Computed values

Li₂In₃Ge₃ (space group No. 44) by PBEsol → unit cell volume (Z = 2) 362.9 Å³
V2O3F2 (space group Cmmm) by r2SCAN+rVV10 → unit cell volume 166.6 Å³, number of atoms in the cell 14, volume per atom 11.90 Å³
CaMn(BO₃)₂ (space group No. 148) by HSE06 → cell volume V (hexagonal axes, 30 atoms) 300.3 Å³
Mg₃(AsO₄)₂ (space group No. 212) by HSE06 → volume of the unit cell 560.0 Å³, number of formula units Z 4
Y3TaO7 (space group C2221) by PBEsol → conventional cell volume (Z = 4) 575.9 Å³
Dy₅Tl₃ (space group No. 193) by r2SCAN → conventional cell volume (Z = 2) 461.4 Å³
Tl₃ScF₆ (space group No. 225) by PBE → cell volume V (40 atoms) 819.9 Å³, volume per atom 20.50 Å³
Ge₂STe (space group No. 8) by PBE → conventional cell volume 196.4 Å³, number of formula units Z 2
ScIn₃N₄ (space group No. 156) by PBEsol → unit cell volume (8 atoms) 121.2 Å³
ScGa₂CrSe₆ (space group No. 11) by r2SCAN+rVV10 → unit-cell volume (Z = 2) 491.4 Å³, volume per atom 24.57 Å³
K₂NiP (space group No. 63) by r2SCAN → cell volume V (16 atoms) 440.8 Å³, volume per atom 27.55 Å³
double perovskite Sr₂MnMoO₆ (space group No. 14) by r2SCAN+U → cell volume V (Z = 2) 257.0 Å³, volume per atom 12.85 Å³
hexagonal GaTe (space group P63/mmc) by PBE+D3(BJ) → conventional cell volume 239.1 Å³, number of formula units Z 4
KPdCl3 (space group Cmcm) by r2SCAN → volume of the conventional unit cell (20 atoms) 468.4 Å³
NiIn15Sb8P8 (space group C2) by r2SCAN+rVV10 → unit cell volume 1850 Å³, number of atoms in the cell 64
NiCoSi (space group No. 62) by PBEsol → unit cell volume 126.1 Å³, number of atoms in the cell 12, volume per atom 10.50 Å³